Co2RhPd [P4/mmm] by r2SCAN meta-GGA → energy above the hull (EAH) 49 meV per atom, E_coh 4.72 eV per atom, N(EF) 0.73 per eV per atom, Sommerfeld parameter γ from the bare DOS at EF 6.88 mJ/(mol K²), D_calc 10.44 g/cm³
trigonal TiMoS2Se2 [P3m1, No. 156] by PBEsol+DMFT → Sommerfeld coefficient γ 2.316 mJ/(mol K²)
Ti4Al3, (0001)-oriented film, thickness ~11 Å, Si replacing the outermost Al atoms by PBEsol+DMFT → Sommerfeld coefficient γ 32.655 mJ/(mol K²)
L12 TiAl3 by r2SCAN meta-GGA → lowest optical phonon frequency at Γ (imaginary shown as negative) 271.9 cm^-1, mean linear thermal expansivity at 300 K 10.69 10⁻⁶/K, average Grüneisen parameter at 300 K 1.570, constant-pressure heat capacity at 300 K 90.00 J/(mol K), entropy S at T = 298.15 K 88.48 J/(mol K) [measured: TiAl3 (I4/mmm): linear thermal expansion coefficient 13.5 10⁻⁶/K; TiAl3 (I4/mmm): heat capacity 98.38 J/(mol K) (298 K), standard entropy 94.56 J/(mol K) (298 K)]